Calculated properties

Within PET-OMat-S (machine-learned potential), TiRu₂Co₂Rh₃ (space group Pmm2, no. 25) is found to have a unit cell volume (8 atoms) of 107.7 Å³ and a volume per atom of 13.46 Å³.

Within r²SCAN+rVV10, C₁₁H₁₂Cl₂N₂S₂ (space group Fdd2, no. 43) is found to have a unit cell volume (Z = 8) of 2550 Å³ and a volume per atom of 10.99 Å³.

ZrRh2Cu (space group P4/mmm) was studied in vdW-DF3-opt1, where its unit cell volume (4 atoms) equals 58.47 Å³ and its volume per atom equals 14.62 Å³.

AgHgSI (space group Pmma) was studied in r²SCAN+D4, where its unit cell volume (16 atoms) equals 467.0 Å³.

Within rev-vdW-DF2, RePbS₂Se₂ (space group P3m1, no. 156) is found to have a unit cell volume (Z = 1) of 134.2 Å³ and a volume per atom of 22.37 Å³.

BaMgAsH (space group P4/nmm) was studied in GGA-PBEsol, where its unit cell volume equals 179.1 Å³, its number of formula units Z equals 2 and its volume per atom equals 22.39 Å³.

Al₉Co₂La (space group I4₁/amd, no. 141) was studied in r²SCAN, where its unit cell volume (48 atoms) equals 762.7 Å³.

LaNiO3 (space group R-3c) was studied in GGA-PBEsol (remark: doubtful), where its unit cell volume (hexagonal axes, 30 atoms) equals 328.4 Å³ and its volume per atom equals 10.95 Å³.

Ca3SnO (space group R-3m) was studied in HSE, where its unit cell volume (hexagonal axes) equals 1035 Å³ and its number of atoms in the cell equals 45.

post-perovskite dimanganese trioxide was studied in r²SCAN+rVV10, where its unit cell volume equals 185.2 Å³, its number of formula units Z equals 4 and its volume per atom equals 9.260 Å³.

CsErSe4 (space group P4/nbm) was studied in GGA-PBEsol (remark: not the ground state), where its unit cell volume (12 atoms) equals 338.2 Å³.

Ta₂ZrHfO₈ (space group C222, no. 21) was studied in CHGNet 0.3.0 (machine-learned potential), where its unit cell volume equals 333.6 Å³ and its number of formula units Z equals 2.